A Pd interstitial defect in 4H-SiC was studied in r2SCAN with HSE06 band edges (remark: further charges may be stable), where its zero phonon line (electron capture at charge +1) equals 1.98 eV, its relaxation energy (electron capture at charge +1) equals 0.44 eV, its mean phonon energy (electron capture at charge +1) equals 61 meV, its classical barrier to nonradiative capture (electron capture at charge +1) equals 1.36 eV, its emission peak if radiative (electron capture at charge +1) equals 1.54 eV and its emission width at 300 K (electron capture at charge +1) equals 0.42 eV.

monoclinic Ce1 Cu2 S5 Sr2 (C2/m) was studied in r²SCAN, where its electron density of states mass equals 22 m_e, its effective density of conduction states at 300 K equals 2.6e+21 per cm³, its distance to the next conduction band equals 0.01 eV, its hole mass equals 1.6 m_e, its hole density of states mass equals 2.5 m_e and its effective density of valence states at 300 K equals 1e+20 per cm³.

Within r2SCAN+rVV10, Cs3Cd2SnCl9 (P-3m1) is found to have a calculated band gap of 1.77 eV.

monoclinic Ca1 Co2 La3 O8 (Cm) was studied in r2SCAN+U shifted to the HSE06 gap, where its calculated onset above band gap equals 0.26 eV, its onset of direct absorption at 10 per μm equals 1.80 eV, its direct absorption at 589 nm equals 30 per μm and its efficiency of an ideal solar cell 0.5 μm thick by direct absorption equals 22.5 %.

trigonal Cu2 Er1 O4 Tb1 (P-3m1) was studied in r2SCAN shifted to the HSE06 gap (remark: 4f levels left out), where its onset of direct absorption at 1 per μm equals 4.04 eV, its calculated onset above band gap equals 0.10 eV, its onset of direct absorption at 10 per μm equals 4.09 eV, its direct absorption at 589 nm equals 0.00 per μm and its efficiency of an ideal solar cell 0.5 μm thick by direct absorption equals 0.0 %.

Within r²SCAN, hexagonal Ni5 Pt1 (P-62m) is found to have a states at the Fermi level per eV per atom of its element (Ni 3d) of 1.39 and a states at the Fermi level per eV per atom of its element (Pt 5d) of 0.81.

Sr4Ir4AlGaSi2 (I4mm) was studied in HISS, where its calculated band gap equals 0.00 eV.

Within GGA-PBEsol, CaLa2Zn (P4/mmm) (-0.8% biaxial strain in the (100) plane) is found to have a volume of 31.1 Å³/atom.